First-principles data

compound  space group  system  functional  remark  result  lab value
LiCa₃OsO₆ (lithium calcium osmium oxide)  No. 167  -  DFT (r2SCAN)  -  vibrational entropy at 50 K 11 J/(mol K); vibrational entropy at 100 K 51 J/(mol K); vibrational entropy at 200 K 146 J/(mol K); vibrational entropy at 298 K 227 J/(mol K); vibrational entropy at 600 K 396 J/(mol K); vibrational entropy at 1000 K 531 J/(mol K)  -
Y₂SiSe  No. 166  -  DFT (r2SCAN)  -  formation energy relative to the convex hull 28 meV atom⁻¹; E_coh per atom 5.37 eV/atom; DOS at E_F 0.15 per eV per atom; bare linear specific-heat coefficient γ_b 1.36 mJ/(mol K²); density 4.75 g/cc  -
Ca-La-Sn compound CaLa₉Sn₂  No. 123  -  DFT (r2SCAN)  -  formation energy relative to the convex hull 52 meV atom⁻¹; E_coh per atom 3.99 eV/atom; DOS at E_F 1.18 per eV per atom; bare linear specific-heat coefficient γ_b 33.4 mJ/(mol K²); density 6.14 g/cc; SOC-corrected formation energy -0.324 eV/atom  -
Mg2Ag3Zn3  Pmmm  -  DFT (r2SCAN)  -  formation energy relative to the convex hull 49 meV atom⁻¹; E_coh per atom 2.15 eV/atom; DOS at E_F 0.24 per eV per atom; bare linear specific-heat coefficient γ_b 4.56 mJ/(mol K²); density 7.20 g/cc  -
GaC₄N₂H₄Cl₃  No. 15  -  r2SCAN+rVV10  -  vibrational entropy at 50 K 32 J/(mol K); vibrational entropy at 100 K 84 J/(mol K); vibrational entropy at 200 K 167 J/(mol K); vibrational entropy at 298 K 230 J/(mol K); vibrational entropy at 600 K 378 J/(mol K); vibrational entropy at 1000 K 515 J/(mol K)  -
Hf₄Zr₂FeAs₂ (hafnium zirconium iron arsenide)  No. 38  uniaxially strained by -3% along [010]  PBEsol+DMFT  -  Sommerfeld coefficient 24.732 mJ/(mol K²)  -
Zr-Ag-Sn compound Zr₅AgSn₃  No. 193  -  DFT (r2SCAN)  -  heat capacity at constant volume (50 K) 82.8 J/(mol K); heat capacity at constant volume (100 K) 162.0 J/(mol K); heat capacity at constant volume (200 K) 205.2 J/(mol K); heat capacity at constant volume (298 K) 216.0 J/(mol K); heat capacity at constant volume (600 K) 222.3 J/(mol K); heat capacity at constant volume (1000 K) 224.1 J/(mol K)  -
Ba₂Au₄Ga₃Sb (barium gold gallium antimonide)  No. 115  -  DFT (r2SCAN)  -  formation energy relative to the convex hull 63 meV atom⁻¹; E_coh per atom 3.51 eV/atom; DOS at E_F 0.57 per eV per atom; bare linear specific-heat coefficient γ_b 13.4 mJ/(mol K²); density 9.69 g/cc; SOC-corrected formation energy -0.642 eV/atom  -
cubic RbNiF₃  -  -  r2SCAN+U  -  vibrational entropy at 50 K 9.0 J/(mol K); vibrational entropy at 100 K 36.5 J/(mol K); vibrational entropy at 200 K 92.5 J/(mol K); vibrational entropy at 298 K 134.5 J/(mol K); vibrational entropy at 600 K 216.5 J/(mol K); vibrational entropy at 1000 K 279.0 J/(mol K)  -
1T-VTe2  P-3m1  -3% biaxial strain in the (0001) plane  PBEsol+DMFT  -  Sommerfeld coefficient 15.321 mJ/(mol K²)  -
Mg-W-Ag compound Mg₃W₅Ag₂  No. 129  -  PET-MAD, harmonic, on a structure that the potential relaxed and DFT didn't  -  upper-to-lower edge frequency ratio of the lowest phonon band gap (machine-learning potential, 1 if no gap) 1; vibrational zero-point energy calculated with a machine learning force field 29.0 meV atom⁻¹; harmonic lattice entropy at 298 K from ML force field phonons 349 J/(mol K)  -
Co-Ni-Rh compound CoNi₅Rh₂  No. 55  -  DFT (r2SCAN)  -  formation energy relative to the convex hull 7 meV atom⁻¹; E_coh per atom 4.86 eV/atom; DOS at E_F 0.86 per eV per atom; bare linear specific-heat coefficient γ_b 16.24 mJ/(mol K²); density 10.01 g/cc  -
Cr-Pt compound CrPt  No. 123  -  PBEsol+DMFT  not the ground state  Sommerfeld coefficient 21.20 mJ/(mol K²)  -
Mn-Fe-Zn-Ga compound MnFeZnGa  No. 119  -  DFT (r2SCAN)  -  formation energy relative to the convex hull 18 meV atom⁻¹; E_coh per atom 3.19 eV/atom; DOS at E_F 0.36 per eV per atom; bare linear specific-heat coefficient γ_b 3.40 mJ/(mol K²); density 7.82 g/cc  -
Zr4Si3Sb5  P-4m2  -  DFT (r2SCAN)  -  formation energy relative to the convex hull 27 meV atom⁻¹; E_coh per atom 4.75 eV/atom; DOS at E_F 0.29 per eV per atom; bare linear specific-heat coefficient γ_b 8.3 mJ/(mol K²); density 6.87 g/cc; SOC-corrected formation energy -0.622 eV/atom  -
CrPdP  P-62m  -  DFT (r2SCAN)  -  formation energy relative to the convex hull 0.0 meV atom⁻¹; E_coh per atom 4.16 eV/atom; DOS at E_F 0.19 per eV per atom; bare linear specific-heat coefficient γ_b 1.35 mJ/(mol K²); density 7.39 g/cc  -
NbO (niobium oxide)  No. 221  uniaxially strained by -0.5% along [111]  PBEsol+DMFT  -  Sommerfeld coefficient 2.560 mJ/(mol K²)  unstrained NbO (ordered defect NaCl, Pm-3m): Sommerfeld coefficient 2.48 mJ/(mol K²)
ScVFe4  F-43m  -  DFT (r2SCAN)  -  formation energy relative to the convex hull 51 meV atom⁻¹; E_coh per atom 4.65 eV/atom; DOS at E_F 0.71 per eV per atom; bare linear specific-heat coefficient γ_b 10.08 mJ/(mol K²); density 6.41 g/cc  -
Ca3LaAu2  Pmc21  -  DFT (r2SCAN)  -  formation energy relative to the convex hull 27 meV atom⁻¹; E_coh per atom 3.45 eV/atom; DOS at E_F 0.63 per eV per atom; bare linear specific-heat coefficient γ_b 8.82 mJ/(mol K²); density 5.97 g/cc; SOC-corrected formation energy -0.635 eV/atom  -
MoTiGaC (molybdenum titanium gallium carbide)  No. 164  -  PBEsol+DMFT  -  Sommerfeld coefficient 3.032 mJ/(mol K²)  -
Mg2CdZn2S5  I-4m2  -  DFT (r2SCAN)  -  vibrational entropy at 50 K 35 J/(mol K); vibrational entropy at 100 K 96 J/(mol K); vibrational entropy at 200 K 209 J/(mol K); vibrational entropy at 298 K 294 J/(mol K); vibrational entropy at 600 K 458 J/(mol K); vibrational entropy at 1000 K 584 J/(mol K)  -
V-Cu-Au compound VCu₂Au₈  No. 12  -  DFT (r2SCAN)  -  formation energy relative to the convex hull 52 meV atom⁻¹; E_coh per atom 3.64 eV/atom; DOS at E_F 0.32 per eV per atom; bare linear specific-heat coefficient γ_b 8.1 mJ/(mol K²); density 16.14 g/cc; SOC-corrected formation energy -0.031 eV/atom  -
TiGeO4  Cmmm  -  r2SCAN, harmonic, at constant volume  -  harmonic heat capacity C_V at 298 K (r2SCAN) 106.2 J/(mol K)  -
Mg-Co-Al compound Mg₂CoAl₃  No. 194  -  PBEsol+DMFT  -  Sommerfeld coefficient 7.554 mJ/(mol K²)  -
Zn₂NiV₃O₈ (zinc nickel vanadium oxide)  No. 5  -  r2SCAN+U  -  vibrational entropy at 50 K 10 J/(mol K); vibrational entropy at 100 K 50 J/(mol K); vibrational entropy at 200 K 153 J/(mol K); vibrational entropy at 298 K 246 J/(mol K); vibrational entropy at 600 K 456 J/(mol K); vibrational entropy at 1000 K 626 J/(mol K)  -
Ti-Rh-Ir compound TiRhIr  No. 194  -  DFT (r2SCAN)  -  formation energy relative to the convex hull 48 meV atom⁻¹; E_coh per atom 6.53 eV/atom; DOS at E_F 0.49 per eV per atom; bare linear specific-heat coefficient γ_b 3.45 mJ/(mol K²); density 13.26 g/cc; SOC-corrected formation energy -0.776 eV/atom  -
LaNiGeSi  No. 63  -  DFT (r2SCAN)  -  formation energy relative to the convex hull 0.0 meV atom⁻¹; E_coh per atom 5.14 eV/atom; DOS at E_F 0.40 per eV per atom; bare linear specific-heat coefficient γ_b 3.76 mJ/(mol K²); density 6.67 g/cc  -
C₂H₇NS  No. 9  -  r2SCAN+rVV10  -  vibrational entropy at 100 K 43 J/(mol K); vibrational entropy at 200 K 84 J/(mol K); vibrational entropy at 298 K 114 J/(mol K); vibrational entropy at 600 K 198 J/(mol K); vibrational entropy at 1000 K 288 J/(mol K)  -
Ti₂Se₃S  No. 6  -  r2SCAN+rVV10  -  formation energy relative to the convex hull 1 meV atom⁻¹; E_coh per atom 4.86 eV/atom; DOS at E_F 0.13 per eV per atom; bare linear specific-heat coefficient γ_b 1.80 mJ/(mol K²); density 4.71 g/cc  -
Nb-Rh-Pd compound Nb₁₄RhPd  No. 65  -  DFT (r2SCAN)  -  formation energy relative to the convex hull 28 meV atom⁻¹; E_coh per atom 6.34 eV/atom; DOS at E_F 0.89 per eV per atom; bare linear specific-heat coefficient γ_b 33.4 mJ/(mol K²); density 8.96 g/cc  -
amorphous Ta50Ti30Pb20 oxide  -  -  r2SCAN+rVV10  a learned potential made the glass  phonon entropy at 300 K 2.61 k_B per atom; zero-point energy per atom 67.9 meV atom⁻¹  -
Nb-W compound Nb₂W  No. 139  -  PBEsol+DMFT  -  Sommerfeld coefficient 7.650 mJ/(mol K²)  -